NiScAs (space group F$\bar{4}$3m), temperature: 300 by self-consistent phonons (a learned potential corrected by PBEsol, on DFT's structure as the potential relaxed it when warm) -> SCPH phonon free energy at 300 K using a machine-learned potential corrected to PBEsol -2.2 meV per atom, S$_{vib}$(300 K) from SCPH with a PBEsol-corrected MLIP 83.4 J/(mol K), SCPH phonon stabilisation temperature with an interatomic potential corrected to PBEsol 0.0 K